Computed values

Task: estimate the LDA result for zinc-blende CdS.
Answer: volume of the conventional unit cell 195.3 Å³ and number of atoms in the cell 8

Task: estimate the PBEsol result for InS [I4/mcm].
Answer: volume of the conventional unit cell 386.8 Å³ and number of atoms in the cell 16

Q: What does r²SCAN give for AgSn<sub>4</sub> [Ccce]?
A: The volume of the conventional unit cell (20 atoms) is 513.2 Å³.

Q: What does r²SCAN give for Sr<sub>2</sub>Ca<sub>3</sub>Bi<sub>2</sub>O<sub>2</sub> [P-4m2]?
A: The volume of the conventional unit cell is 236.4 Å³ and the number of atoms in the cell is 9.

Q: What does HSE06 give for BiVO<sub>4</sub> [Pbcn]?
A: The volume of the conventional unit cell (Z = 4) is 322.5 Å³.

Q: What does r2SCAN+D4 give for orthorhombic ZnGeN<sub>2</sub>?
A: The volume of the conventional unit cell is 180.0 Å³ and the number of atoms in the cell is 16.

Task: estimate the MACE-MPA-0+D3(BJ) (machine-learned potential) result for Li<sub>2</sub>TaNbO<sub>6</sub> [R-3].
Answer: volume of the conventional unit cell (hexagonal axes) 323.3 Å³ and number of formula units Z 3

Task: estimate the r²SCAN result for MgCoNi [Amm2].
Answer: volume of the conventional unit cell 313.4 Å³, number of atoms in the cell 24 and volume per atom 13.06 Å³

Q: What does WC give for HfNbSi2C4 [P3m1]?
A: The volume of the conventional unit cell (8 atoms) is 101.4 Å³.

Task: estimate the r²SCAN result for ScPuO4 [P2/c].
Answer: volume of the conventional unit cell (Z = 2) 138.2 Å³

Q: What does r²SCAN give for Cu<sub>2</sub>HgGeTe<sub>4</sub> [Pmn2<sub>1</sub>]?
A: The volume of the conventional unit cell (Z = 2) is 458.8 Å³ and the volume per atom is 28.68 Å³.

Q: What does OFR2 give for hcp Zn?
A: The volume of the conventional unit cell is 28.42 Å³ and the number of atoms in the cell is 2.

Task: estimate the PET-MAD-S 1.6+D3(BJ) (machine-learned potential) result for GaTe [R3m].
Answer: volume of the conventional unit cell (hexagonal axes, 12 atoms) 363.0 Å³ and volume per atom 30.25 Å³

Q: What does WC give for BeHfSi [P63/mmc]?
A: The volume of the conventional unit cell is 83.21 Å³, the number of formula units Z is 2 and the volume per atom is 13.87 Å³.

Q: What does MACE-MPA-0+D3(BJ) (machine-learned potential) give for Zr2N2BrI [Pmm2]?
A: The volume of the conventional unit cell is 136.7 Å³, the number of formula units Z is 1 and the volume per atom is 22.78 Å³.

Q: What does r²SCAN give for MnGa<sub>3</sub>Nb<sub>11</sub>WO<sub>36</sub> [P1]?
A: The volume of the conventional unit cell is 614.6 Å³, the number of atoms in the cell is 52 and the volume per atom is 11.82 Å³.

Task: estimate the PBEsol result for CuZrTeO<sub>6</sub> [P4<sub>2</sub>nm].
Answer: volume of the conventional unit cell 210.9 Å³ and number of formula units Z 2

Q: What does PBEsol give for Sr<sub>2</sub>SnBi<sub>2</sub> [Immm]?
A: The volume of the conventional unit cell is 335.6 Å³, the number of atoms in the cell is 10 and the volume per atom is 33.56 Å³.

Task: estimate the r²SCAN result for SrCoSb2S5 [Cmcm].
Answer: volume of the conventional unit cell (36 atoms) 917.3 Å³ and volume per atom 25.48 Å³

Task: estimate the r2SCAN+rVV10 result for Cs<sub>2</sub>TlFeF<sub>6</sub> [Fm-3m].
Answer: volume of the conventional unit cell 764.0 Å³ and number of atoms in the cell 40

Task: estimate the SevenNet-0 (machine-learned potential) result for ordered Hf<sub>0.5</sub>Zr<sub>0.5</sub>Si<sub>0.5</sub>Ge<sub>0.5</sub>O<sub>4</sub> [Imm2].
Answer: volume of the conventional unit cell 261.0 Å³ and number of atoms in the cell 24

Task: estimate the r2SCAN+rVV10 result for Co2NiCu3As3 [P21/m].
Answer: volume of the conventional unit cell (Z = 8) 919.4 Å³

Q: What does r²SCAN give for Pu<sub>3</sub>O<sub>4</sub>Te [P4/mmm]?
A: The volume of the conventional unit cell is 141.0 Å³ and the number of formula units Z is 1.

Q: What does r²SCAN give for YScAgIn [F-43m]?
A: The volume of the conventional unit cell (Z = 4) is 373.9 Å³.